First-principles data

When NiRu₂Mo (P4/mmm) is calculated with r²SCAN, the conventional cell volume is 53.07 Å³, the number of atoms in the cell is 4 and the volume per atom is 13.27 Å³. When SnCeLiCl₆ (P-31c) is calculated with r2SCAN+U, the conventional cell volume is 499.1 Å³ and the number of atoms in the cell is 18. When Zn₂Pb₃S₂Te₃ (Cm) is calculated with HSE, the conventional cell volume is 637.8 Å³ and the number of formula units Z is 2. We ran GGA-PBEsol on FeReB₂ (Amm2) and found that its conventional cell volume is 71.31 Å³, its number of atoms in the cell is 8 and its volume per atom is 8.914 Å³. When AlGaZnO₄ (Imma) is calculated with r²SCAN, the conventional cell volume (28 atoms) is 276.4 Å³. We ran GGA-PBEsol on SnZnPbS₃ (P3m1) and found that its conventional cell volume is 130.0 Å³ and its number of atoms in the cell is 6. When Cs₂SiS₃ (C2/m) is calculated with PET-OMat-S (machine-learned potential), the conventional cell volume is 841.8 Å³ and the number of atoms in the cell is 24. When Ga₂In₃Sb₄As (I-4m2) is calculated with r²SCAN, the conventional cell volume (20 atoms) is 625.8 Å³. When Ta₃Sb₅O₁₆ (P-1) is calculated with GGA-PBEsol, the conventional cell volume is 323.3 Å³ and the number of atoms in the cell is 24. When NbSeO₅ (P1) is calculated with r2SCAN+rVV10, the conventional cell volume is 190.3 Å³ and the number of atoms in the cell is 14. When 4H-SnS₂ is calculated with PBE+D3(BJ), the conventional cell volume (Z = 2) is 135.4 Å³. When ScTa3N6 (F-43m) is calculated with r²SCAN, the conventional cell volume (Z = 8) is 951.2 Å³. When ZnSrO₂ (Pnma) is calculated with r²SCAN, the conventional cell volume (Z = 4) is 220.0 Å³ and the volume per atom is 13.75 Å³. When Co₂C (P-31m) is calculated with r²SCAN, the conventional cell volume (9 atoms) is 80.05 Å³ and the volume per atom is 8.895 Å³. When Si₂O₇B₂ (P321) is calculated with r²SCAN, the conventional cell volume (Z = 1) is 144.3 Å³. When Bi₂SnBa₂ (Cmc2₁) is calculated with GGA-PBEsol, the conventional cell volume is 769.9 Å³, the number of formula units Z is 4 and the volume per atom is 38.49 Å³. When TaC (P-62m) is calculated with PET-OMat-S (machine-learned potential), the conventional cell volume is 73.52 Å³, the number of atoms in the cell is 6 and the volume per atom is 12.25 Å³. When Ga₂TlRbI₄ (P2/m) is calculated with r2SCAN+rVV10, the conventional cell volume (8 atoms) is 317.9 Å³. When Be₂MgTe₃ (Imm2) is calculated with r2SCAN+rVV10, the conventional cell volume (Z = 2) is 308.4 Å³ and the volume per atom is 25.70 Å³. When Ag2AuTlTiS4 (P-42m) is calculated with MACE-MPA-0 (machine-learned potential), the conventional cell volume is 239.3 Å³, the number of atoms in the cell is 9 and the volume per atom is 26.59 Å³. We ran r²SCAN on BiNiZr₂ (P2₁/m) and found that its conventional cell volume is 166.9 Å³ and its number of atoms in the cell is 8. When YNiC2 (Amm2) is calculated with GGA-PBE, the conventional cell volume is 97.98 Å³ and the number of atoms in the cell is 8. When La₂H₂I₃Cl (P3m1) is calculated with r2SCAN+rVV10, the conventional cell volume (8 atoms) is 224.1 Å³. We ran r²SCAN on NiWTi₂ (P4/mmm) and found that its conventional cell volume is 58.79 Å³ and its number of atoms in the cell is 4.